Simulation summary

## MoTe2 (molybdenum ditelluride) (space group Cmce, No. 64)
r2SCAN+rVV10 results
hole DOS mass mdh: 1.6 m₀
effective density of states in the valence band at room temperature: 5.2e+19 cm⁻³
E(VB) − E(VB−1): 0.00 eV

## CdC2O4·3H2O (space group P-1, No. 2)
r2SCAN+rVV10 results
hole DOS mass mdh: 12 m₀
effective density of states in the valence band at room temperature: 1e+21 cm⁻³
E(VB) − E(VB−1): 0.00 eV

## TaS3 (tantalum trisulfide) (space group P2_1/m, No. 11)
r2SCAN+rVV10 results
hole DOS mass mdh: 2.6 m₀
effective density of states in the valence band at room temperature: 1e+20 cm⁻³
E(VB) − E(VB−1): 0.32 eV

## NbIrSe4 (niobium iridium selenide) (space group Cm, No. 8)
r2SCAN+rVV10 results
hole DOS mass mdh: 2.7 m₀
effective density of states in the valence band at room temperature: 1.1e+20 cm⁻³
E(VB) − E(VB−1): 0.14 eV

## C11H11NO5Zn (space group P-1, No. 2)
r2SCAN+rVV10 results
hole DOS mass mdh: 12 m₀
effective density of states in the valence band at room temperature: 1.1e+21 cm⁻³
E(VB) − E(VB−1): 0.00 eV

## LaNI (space group C2/m, No. 12)
r2SCAN+rVV10 results
hole DOS mass mdh: 5.0 m₀
effective density of states in the valence band at room temperature: 2.8e+20 cm⁻³
E(VB) − E(VB−1): 1.29 eV

## MoO3 (molybdenum(VI) oxide) (space group Cmcm, No. 63)
r2SCAN+rVV10 results
hole DOS mass mdh: 5.8 m₀
effective density of states in the valence band at room temperature: 3.5e+20 cm⁻³
E(VB) − E(VB−1): 0.00 eV

## SrN2Br2 (space group C2/m, No. 12)
r2SCAN+rVV10 results
hole DOS mass mdh: 12 m₀
effective density of states in the valence band at room temperature: 1e+21 cm⁻³
E(VB) − E(VB−1): 0.07 eV

## Sn4SeS3 (space group Pmn21)
r2SCAN+rVV10 results
hole DOS mass mdh: 1.2 m₀
effective density of states in the valence band at room temperature: 3.4e+19 cm⁻³
E(VB) − E(VB−1): 0.21 eV